| Crystal | Space group | Method | Remark | Result |
|---|---|---|---|---|
| ZnHg₂Mg₂Se₅ | Imm2, orthorhombic | DFT-PBEsol | - | unit cell volume 528.9 Å³; number of formula units Z 2; volume per atom 26.45 Å³ |
| Al₄N₂PAs | R3m, rhombohedral | PET-OMat-S (machine-learned potential) | - | unit cell volume (hexagonal axes) 376.2 Å³; number of formula units Z 3 |
| HgRh₂Ca₂ | Immm, orthorhombic | DFT-r2SCAN | - | unit cell volume 214.7 Å³; number of formula units Z 2 |
| GaSbO4 | P21/c | r²SCAN+D3(BJ) | - | unit cell volume (12 atoms) 128.8 Å³ |
| Al₆AgCo₃Ir₂ | P-3m1, trigonal | DFT-PBE | - | unit cell volume 158.0 Å³; number of formula units Z 1; volume per atom 13.17 Å³ |
| GaZrMn₂ | Fm-3m, cubic | DFT-r2SCAN | - | unit cell volume (16 atoms) 254.7 Å³ |
| Au₃Ca₄Ge | Pmm2, orthorhombic | DFT-r2SCAN | - | unit cell volume 200.5 Å³; number of formula units Z 1 |
| InPd₂ | Pnma, orthorhombic | DFT-PBEsol | - | unit cell volume 193.6 Å³; number of formula units Z 4 |
| CaSrO₂ | P4/mmm, tetragonal | MACE-MPA-0 (machine-learned potential) | - | unit cell volume 63.73 Å³; number of atoms in the cell 4 |
| HfZn | Pm-3m | DFT-r2SCAN | - | unit cell volume (Z = 1) 35.39 Å³ |
| LuBaO₂Cl | Pnma, orthorhombic | DFT-r2SCAN | - | unit cell volume (20 atoms) 388.4 Å³ |
| CdPbSSe | Pmm2, orthorhombic | DFT (LDA) | - | unit cell volume 120.7 Å³; number of formula units Z 1 |
| NiZr₂ | I4/mmm, tetragonal | DFT-r2SCAN | - | unit cell volume (6 atoms) 110.9 Å³; volume per atom 18.48 Å³ |
| orthorhombic GeSe | - | DFT-r2SCAN | - | unit cell volume (8 atoms) 198.2 Å³ |
| C14 Al₂Hf | - | rev-vdW-DF2 | - | unit cell volume 205.3 Å³; number of formula units Z 4 |
| Zr3O7 | P21/c | r²SCAN+rVV10 | - | unit cell volume (80 atoms) 956.8 Å³; volume per atom 11.96 Å³ |
| Pb₂Cs₂O₃ | R-3m, rhombohedral | DFT (LDA) | - | unit cell volume (hexagonal axes, 21 atoms) 527.6 Å³ |
| Hg2SeTe | P-4m2 | DFT (LDA) | - | unit cell volume 122.3 Å³; number of atoms in the cell 4 |
| FeCr₃ | Fm-3m, cubic | PET-OMat-S (machine-learned potential) | not the ground state | unit cell volume 183.4 Å³; number of atoms in the cell 16 |
| SrMoO₆Se | P-1, triclinic | DFT-r2SCAN | - | unit cell volume 519.1 Å³; number of atoms in the cell 36 |
| NbLi₃S₃Se | R3m, rhombohedral | PET-OMat-S (machine-learned potential) | - | unit cell volume (hexagonal axes, 24 atoms) 697.0 Å³ |
| Rb24PbCd7I40 | I-4m2 | HSEsol | - | unit cell volume (144 atoms) 6319 Å³ |
| CuHgSeBr | Pmma | DFT-PBE | - | unit cell volume (Z = 4) 438.7 Å³ |
| Mg3PCl3 | Pm-3m | r²SCAN+rVV10 | - | unit cell volume 140.1 Å³; number of formula units Z 1 |